First-principles data

1. Ga6CuRu5 in Immm, no. 71: r2SCAN second-order elastic constant C11 344 GPa, second-order elastic constant C12 154 GPa, second-order elastic constant C13 131 GPa, second-order elastic constant C22 304 GPa, second-order elastic constant C23 156 GPa, second-order elastic constant C33 337 GPa